Calculated properties

With r2SCAN meta-GGA, we obtain for WVO4 in I-4m2 a unit-cell volume (12 atoms) of 123.8 Å³. Calculations on SnNiY2Se6 in P1 with r²SCAN+rVV10 yield a unit-cell volume (80 atoms) of 2056 Å³. Calculations on Hf2S3Se in P-3m1 with MACE-MPA-0+D3(BJ) (machine-learned potential) yield a unit-cell volume (12 atoms) of 265.2 Å³. With PET-OMat-S (machine-learned potential), we obtain for RhCu in Pmma a unit-cell volume of 52.62 Å³, a number of formula units Z of 2 and a volume per atom of 13.15 Å³.